Q: What does r2SCAN+rVV10 give for Ga2TeSeS (#9)?
A: The bulk modulus is 35 GPa.

Task: estimate the DFT-r2SCAN result for Rh2MnAl (Fm-3m).
Answer: bulk modulus 198 GPa